{"formula": "Hg2CdS3", "sg": "Cc", "case": "n-type conduction", "xc": "r2SCAN + spin-orbit coupling", "remark": "The undoped crystal's own electrons and holes change the coefficient by 10 μV/K or more up to 10¹⁸ per cm³ at 600 K and up to 10¹⁸ at 900 K, and the second set's often at heavier doping and lower temperature too. Those values hang on the gap, and on giving electrons and holes the same relaxation time. r2SCAN usually makes a gap too narrow. HSE06 gives these bands a gap of 0.94 eV", "maximum power factor per unit relaxation time (PF/τ) at 300 K [×10¹⁰ W/(m K² s)]": 0.84, "maximum power factor per unit relaxation time (PF/τ) at 600 K [×10¹⁰ W/(m K² s)]": 2.4, "maximum power factor per unit relaxation time (PF/τ) at 900 K [×10¹⁰ W/(m K² s)]": 4.7}
{"formula": "Ga4SnSb2Te", "sg": "I-42m", "case": "valence-band holes", "xc": "HSE06 + spin-orbit coupling", "maximum power factor per unit relaxation time (PF/τ) at 300 K [×10¹⁰ W/(m K² s)]": 4.4, "maximum power factor per unit relaxation time (PF/τ) at 600 K [×10¹⁰ W/(m K² s)]": 17, "maximum power factor per unit relaxation time (PF/τ) at 900 K [×10¹⁰ W/(m K² s)]": 35}
{"formula": "Ag2HgSiTeS3", "sg": "Cm", "case": "holes", "xc": "r2SCAN + spin-orbit coupling", "remark": "The undoped crystal's own electrons and holes change the coefficient by 10 μV/K or more up to 10¹⁸ per cm³ at 600 K and up to 10¹⁹ at 900 K, and the second set's often at heavier doping and lower temperature too. Those values, of which some even have their sign reversed, hang on the gap, and on giving electrons and holes the same relaxation time. r2SCAN usually makes a gap too narrow. HSE06 gives these bands a gap of 1.09 eV", "maximum power factor per unit relaxation time (PF/τ) at 300 K [×10¹⁰ W/(m K² s)]": 10, "maximum power factor per unit relaxation time (PF/τ) at 600 K [×10¹⁰ W/(m K² s)]": 26, "maximum power factor per unit relaxation time (PF/τ) at 900 K [×10¹⁰ W/(m K² s)]": 37}
{"formula": "InSb3S6", "sg": "P21/m", "case": "electrons", "xc": "HSE06 + spin-orbit coupling", "maximum PF/τ at 600 K with a Seebeck coefficient of at least 100 μV/K in magnitude [×10¹⁰ W/(m K² s)]": 15, "maximum PF/τ at 900 K with a Seebeck coefficient of at least 100 μV/K in magnitude [×10¹⁰ W/(m K² s)]": 25}
{"formula": "barium dysprosium niobate", "sg": "Fm-3m", "case": "valence-band holes", "xc": "r2SCAN + spin-orbit coupling", "maximum power factor per unit relaxation time (PF/τ) at 300 K [×10¹⁰ W/(m K² s)]": 35, "maximum power factor per unit relaxation time (PF/τ) at 600 K [×10¹⁰ W/(m K² s)]": 63, "maximum power factor per unit relaxation time (PF/τ) at 900 K [×10¹⁰ W/(m K² s)]": 77}
{"formula": "La5AgS8", "sg": "I-4", "case": "valence-band holes", "xc": "HSE06 + spin-orbit coupling", "maximum power factor per unit relaxation time (PF/τ) at 300 K [×10¹⁰ W/(m K² s)]": 12, "maximum power factor per unit relaxation time (PF/τ) at 600 K [×10¹⁰ W/(m K² s)]": 21, "maximum power factor per unit relaxation time (PF/τ) at 900 K [×10¹⁰ W/(m K² s)]": 23}
{"formula": "BaGaAlS4", "sg": "P4/nbm", "case": "electrons", "xc": "r2SCAN + spin-orbit coupling", "maximum power factor per unit relaxation time (PF/τ) at 300 K [×10¹⁰ W/(m K² s)]": 2.7, "maximum power factor per unit relaxation time (PF/τ) at 600 K [×10¹⁰ W/(m K² s)]": 9.2, "maximum power factor per unit relaxation time (PF/τ) at 900 K [×10¹⁰ W/(m K² s)]": 17}
{"formula": "N2H9InP2O8", "sg": "Fdd2", "case": "electrons", "xc": "HSE06 + spin-orbit coupling", "maximum power factor per unit relaxation time (PF/τ) at 300 K [×10¹⁰ W/(m K² s)]": 2.8, "maximum power factor per unit relaxation time (PF/τ) at 600 K [×10¹⁰ W/(m K² s)]": 7.8, "maximum power factor per unit relaxation time (PF/τ) at 900 K [×10¹⁰ W/(m K² s)]": 14}
{"formula": "Ba2ZnAs2", "sg": "Ibam", "case": "n-type conduction", "xc": "HSE06 + spin-orbit coupling", "maximum PF/τ at 300 K with a Seebeck coefficient of at least 100 μV/K in magnitude [×10¹⁰ W/(m K² s)]": 3.8, "maximum PF/τ at 600 K with a Seebeck coefficient of at least 100 μV/K in magnitude [×10¹⁰ W/(m K² s)]": 30}
{"formula": "Sr3Ta2O8", "sg": "C2/c", "case": "holes", "xc": "r2SCAN + spin-orbit coupling", "remark": "The holes are so heavy that they may hop rather than move in bands, which the calculation assumes", "maximum power factor per unit relaxation time (PF/τ) at 300 K [×10¹⁰ W/(m K² s)]": 6.5}
{"formula": "KSmTe2", "sg": "R-3m", "case": "n-type conduction", "xc": "r2SCAN + spin-orbit coupling", "maximum power factor per unit relaxation time (PF/τ) at 300 K [×10¹⁰ W/(m K² s)]": 13, "maximum power factor per unit relaxation time (PF/τ) at 600 K [×10¹⁰ W/(m K² s)]": 36, "maximum power factor per unit relaxation time (PF/τ) at 900 K [×10¹⁰ W/(m K² s)]": 63}
{"formula": "Sn2TeSe6", "sg": "C2/m", "case": "holes", "xc": "HSE06 + spin-orbit coupling", "maximum power factor per unit relaxation time (PF/τ) at 300 K [×10¹⁰ W/(m K² s)]": 9.3, "maximum power factor per unit relaxation time (PF/τ) at 600 K [×10¹⁰ W/(m K² s)]": 25, "maximum power factor per unit relaxation time (PF/τ) at 900 K [×10¹⁰ W/(m K² s)]": 38}
{"formula": "cesium hexafluoroaurate(V)", "sg": "R-3", "case": "valence-band holes", "xc": "HSE06 + spin-orbit coupling", "remark": "The holes are so heavy that they may hop rather than move in bands, which the calculation assumes", "maximum power factor per unit relaxation time (PF/τ) at 300 K [×10¹⁰ W/(m K² s)]": 4.4, "maximum power factor per unit relaxation time (PF/τ) at 600 K [×10¹⁰ W/(m K² s)]": 3.7, "maximum power factor per unit relaxation time (PF/τ) at 900 K [×10¹⁰ W/(m K² s)]": 3.1}
{"formula": "BaAu2SiS4", "sg": "I222", "case": "n-type conduction", "xc": "HSE06 + spin-orbit coupling", "maximum PF/τ at 300 K with a Seebeck coefficient of at least 100 μV/K in magnitude [×10¹⁰ W/(m K² s)]": 2.4, "maximum PF/τ at 600 K with a Seebeck coefficient of at least 100 μV/K in magnitude [×10¹⁰ W/(m K² s)]": 6.6, "maximum PF/τ at 900 K with a Seebeck coefficient of at least 100 μV/K in magnitude [×10¹⁰ W/(m K² s)]": 15}
{"formula": "Th2Re2Si2C", "sg": "C2/m", "case": "valence-band holes", "xc": "HSE06 + spin-orbit coupling", "maximum power factor per unit relaxation time (PF/τ) at 300 K [×10¹⁰ W/(m K² s)]": 4.9, "maximum power factor per unit relaxation time (PF/τ) at 600 K [×10¹⁰ W/(m K² s)]": 8.4, "maximum power factor per unit relaxation time (PF/τ) at 900 K [×10¹⁰ W/(m K² s)]": 8.3}
{"formula": "C2H6Ag2N12", "sg": "C2/c", "case": "electrons", "xc": "HSE06 + spin-orbit coupling", "remark": "The electrons are so heavy that they may hop rather than move in bands, which the calculation assumes", "maximum power factor per unit relaxation time (PF/τ) at 300 K [×10¹⁰ W/(m K² s)]": 4.1, "maximum power factor per unit relaxation time (PF/τ) at 600 K [×10¹⁰ W/(m K² s)]": 4.2, "maximum power factor per unit relaxation time (PF/τ) at 900 K [×10¹⁰ W/(m K² s)]": 3.5}
{"formula": "tribarium tungstate", "sg": "R-3", "case": "n-type conduction", "xc": "HSE06 + spin-orbit coupling", "maximum power factor per unit relaxation time (PF/τ) at 300 K [×10¹⁰ W/(m K² s)]": 11, "maximum power factor per unit relaxation time (PF/τ) at 600 K [×10¹⁰ W/(m K² s)]": 18, "maximum power factor per unit relaxation time (PF/τ) at 900 K [×10¹⁰ W/(m K² s)]": 20}
{"formula": "CaGe(PO4)2", "sg": "C2/c", "case": "holes", "xc": "r2SCAN + spin-orbit coupling", "maximum PF/τ at 300 K with a Seebeck coefficient of at least 100 μV/K in magnitude [×10¹⁰ W/(m K² s)]": 9.1}
{"formula": "wurtz-kesterite Li2ZnSnSe4", "case": "n-type conduction", "xc": "HSE06 + spin-orbit coupling", "maximum power factor per unit relaxation time (PF/τ) at 300 K [×10¹⁰ W/(m K² s)]": 9.1, "maximum power factor per unit relaxation time (PF/τ) at 600 K [×10¹⁰ W/(m K² s)]": 22, "maximum power factor per unit relaxation time (PF/τ) at 900 K [×10¹⁰ W/(m K² s)]": 31}
{"formula": "Na2MgPb", "sg": "P63/mmc", "case": "holes", "xc": "r2SCAN + spin-orbit coupling", "remark": "The undoped crystal's own electrons and holes change the coefficient by 10 μV/K or more up to 10²⁰ per cm³ at 300 K, up to 10²⁰ at 600 K and up to 10²⁰ at 900 K, and the second set's often at heavier doping and lower temperature too. Those values, of which some even have their sign reversed, hang on the overlap, and on giving electrons and holes the same relaxation time. r2SCAN can close a real gap. HSE06 gives these bands no gap", "maximum power factor per unit relaxation time (PF/τ) at 300 K [×10¹⁰ W/(m K² s)]": 1.7, "maximum power factor per unit relaxation time (PF/τ) at 600 K [×10¹⁰ W/(m K² s)]": 6.1, "maximum power factor per unit relaxation time (PF/τ) at 900 K [×10¹⁰ W/(m K² s)]": 12}
{"formula": "GeSi2O6", "sg": "C2/c", "case": "electrons", "xc": "r2SCAN + spin-orbit coupling", "maximum power factor per unit relaxation time (PF/τ) at 300 K [×10¹⁰ W/(m K² s)]": 3.1, "maximum power factor per unit relaxation time (PF/τ) at 600 K [×10¹⁰ W/(m K² s)]": 8.6, "maximum power factor per unit relaxation time (PF/τ) at 900 K [×10¹⁰ W/(m K² s)]": 15}
{"formula": "potassium dimesoperiodate", "sg": "P6_3/mmc", "case": "valence-band holes", "xc": "r2SCAN + spin-orbit coupling", "remark": "The holes are so heavy that they may hop rather than move in bands, which the calculation assumes", "maximum power factor per unit relaxation time (PF/τ) at 300 K [×10¹⁰ W/(m K² s)]": 4.4, "maximum power factor per unit relaxation time (PF/τ) at 600 K [×10¹⁰ W/(m K² s)]": 4.2, "maximum power factor per unit relaxation time (PF/τ) at 900 K [×10¹⁰ W/(m K² s)]": 3.7}
{"formula": "Cd2OS", "sg": "Cmc2_1", "case": "n-type conduction", "xc": "r2SCAN + spin-orbit coupling", "remark": "The undoped crystal's own electrons and holes change the coefficient by 10 μV/K or more up to 10¹⁸ per cm³ at 600 K and up to 10¹⁹ at 900 K, and the second set's often at heavier doping and lower temperature too. Those values hang on the gap, and on giving electrons and holes the same relaxation time. r2SCAN usually makes a gap too narrow. HSE06 gives these bands a gap of 1.06 eV", "maximum power factor per unit relaxation time (PF/τ) at 300 K [×10¹⁰ W/(m K² s)]": 1.4, "maximum power factor per unit relaxation time (PF/τ) at 600 K [×10¹⁰ W/(m K² s)]": 3.8, "maximum power factor per unit relaxation time (PF/τ) at 900 K [×10¹⁰ W/(m K² s)]": 6.9}
{"formula": "Ge2TeSe", "sg": "R-3m", "case": "n-type conduction", "xc": "r2SCAN + spin-orbit coupling", "remark": "The undoped crystal's own electrons and holes change the coefficient by 10 μV/K or more up to 10¹⁸ per cm³ at 300 K, up to 10¹⁹ at 600 K and up to 10²⁰ at 900 K, and the second set's often at heavier doping and lower temperature too. Those values, of which some even have their sign reversed, hang on the gap, and on giving electrons and holes the same relaxation time. r2SCAN usually makes a gap too narrow. HSE06 gives these bands a gap of 0.44 eV", "maximum power factor per unit relaxation time (PF/τ) at 300 K [×10¹⁰ W/(m K² s)]": 120, "maximum power factor per unit relaxation time (PF/τ) at 600 K [×10¹⁰ W/(m K² s)]": 360, "maximum power factor per unit relaxation time (PF/τ) at 900 K [×10¹⁰ W/(m K² s)]": 570}